Simulation summary

a learned potential, quasi-harmonic to first order, on a structure that the potential relaxed and DFT didn't predicts that LiSrPO₄ (P6₁) has a mean linear thermal expansion at 300 K by a learned potential of 11.9 10⁻⁶/K, a mean linear thermal expansion from 300 to 1000 K by a learned potential of 13.8 10⁻⁶/K, a mean Grüneisen parameter at 300 K by a learned potential of 1.20, a thermal pressure coefficient at 300 K by a learned potential of 2.67 MPa/K, a thermal expansion along a at 300 K by a learned potential of 12.2 10⁻⁶/K and a thermal expansion along b at 300 K by a learned potential of 12.2 10⁻⁶/K.